Simulation summary

tetragonal Ca3Zn7Si5 (I4mm) by r2SCAN meta-GGA → density 4.45 g/cm³, energy above the lowest-energy combination of other phases 37 meV per atom, cohesive energy 2.98 eV atom⁻¹, DOS at E_F 0.17 per eV per atom
zinc-blende InP (F-43m), +1% biaxial strain in the (110) plane by DFT (PBEsol) → density 4.699 g/cm³, mean nearest-neighbour distance 2.553 Å, minimum first-shell coordination distance d_min of P 2.553 Å, longest P bond length in the first coordination shell 2.563 Å, out-of-plane strain normal to (110) -0.695 % [lab value: unstrained InP (F-43m): density 4.78 g/cm³ (single crystal, 298 K)]
tetragonal NaMn2CoPH5 (I4mm) by r²SCAN+rVV10 → density 3.93 g/cm³, energy above the lowest-energy combination of other phases 55 meV per atom, cohesive energy 3.08 eV atom⁻¹
orthorhombic zinc tetracyanoplatinate (Immm), spin polarization neglected by r2SCAN meta-GGA → density 3.79 g/cm³, cohesive energy 5.54 eV atom⁻¹
PbI2 (P42/nmc) by rev-vdW-DF2 → density 6.15 g/cm³, energy above the lowest-energy combination of other phases 102 meV per atom [lab value: PbI2 (P-3m1): density 6.16 g/cm³ (specific gravity)]
tetragonal ScCuSb2 (P4/nmm) by r²SCAN+rVV10 → density 7.07 g/cm³, cohesive energy 4.01 eV atom⁻¹, DOS at E_F 0.324 per eV per atom
Mg2NbNi3As3 (P3m1) by r2SCAN meta-GGA → density 6.39 g/cm³, energy above the lowest-energy combination of other phases 74 meV per atom, cohesive energy 4.09 eV atom⁻¹, DOS at E_F 0.45 per eV per atom
orthorhombic CuGe4P3 (Pmm2) by r2SCAN meta-GGA → density 4.63 g/cm³, cohesive energy 3.79 eV atom⁻¹, DOS at E_F 0.04 per eV per atom
orthorhombic aluminum oxyhydroxide (Cmc21) by r²SCAN+D4 → density 3.15 g/cm³, energy above the lowest-energy combination of other phases 12 meV per atom [lab value: AlO(OH) (diaspore, Pnma): density 3.41 g/cm³]
half-Heusler TaFeSb (F-43m) by DFT (PBE) → density 11.28 g/cm³, energy above the lowest-energy combination of other phases -105 meV per atom, cohesive energy 5.53 eV atom⁻¹
tetragonal DyAgSb2 (P4/nmm) by r2SCAN meta-GGA → density 8.72 g/cm³, energy above the lowest-energy combination of other phases -5 meV per atom, DOS at E_F 0.25 per eV per atom
K2SnO3 (Cmcm) by r2SCAN meta-GGA → density 3.86 g/cm³, energy above the lowest-energy combination of other phases 7 meV per atom, cohesive energy 4.02 eV atom⁻¹ [lab value: K2SnO3 (Pnma): density 3.83 g/cm³ (X-ray density, X-ray diffraction)]
cubic MgRhSn (F-43m) by r2SCAN meta-GGA → density 6.79 g/cm³, energy above the lowest-energy combination of other phases 45 meV per atom, cohesive energy 3.94 eV atom⁻¹, DOS at E_F 0.54 per eV per atom
triclinic Y2ZrO5 (P-1) by r2SCAN meta-GGA → density 5.30 g/cm³, cohesive energy 7.32 eV atom⁻¹
NaNdTi2O6 (Pmn21) by r2SCAN meta-GGA → density 5.25 g/cm³, energy above the lowest-energy combination of other phases -1 meV per atom
tetragonal AgBaSeF (P4/nmm) by r2SCAN meta-GGA → density 6.34 g/cm³, energy above the lowest-energy combination of other phases -55 meV per atom, cohesive energy 4.36 eV atom⁻¹
rhombohedral Li2GeWO6 (R3) by r²SCAN+rVV10 → density 6.02 g/cm³, energy above the lowest-energy combination of other phases 74 meV per atom, cohesive energy 5.49 eV atom⁻¹
B2 LiHg by r2SCAN meta-GGA → density 9.61 g/cm³, cohesive energy 1.40 eV atom⁻¹, DOS at E_F 0.29 per eV per atom
LiLuZrPt (F-43m) by r2SCAN meta-GGA → density 10.09 g/cm³, cohesive energy 4.91 eV atom⁻¹, DOS at E_F 0.37 per eV per atom
trigonal Na2Eu2ZnO5 (P3m1) by r2SCAN meta-GGA → density 5.88 g/cm³, energy above the lowest-energy combination of other phases 37 meV per atom, cohesive energy 4.57 eV atom⁻¹
monoclinic NbMoO5Cl (Pm) by r²SCAN+rVV10 → density 4.05 g/cm³, energy above the lowest-energy combination of other phases 47 meV per atom, cohesive energy 5.82 eV atom⁻¹
monoclinic potassium pyrosulfate (C2/m) by r2SCAN meta-GGA → density 2.30 g/cm³, energy above the lowest-energy combination of other phases 80 meV per atom, cohesive energy 4.23 eV atom⁻¹ [lab value: K2S2O7 (monoclinic, C2/c): density 2.512 g/cm³]
defect stannite zinc indium selenide by r²SCAN+rVV10 → density 5.39 g/cm³, energy above the lowest-energy combination of other phases -18 meV per atom, cohesive energy 3.28 eV atom⁻¹ [lab value: ZnIn2Se4 (tetragonal): density 5.36 g/cm³ (experimental density)]
tetragonal Ir3Ga (I4/mmm) by r2SCAN meta-GGA → density 18.96 g/cm³, energy above the lowest-energy combination of other phases 67 meV per atom, cohesive energy 6.21 eV atom⁻¹, DOS at E_F 0.45 per eV per atom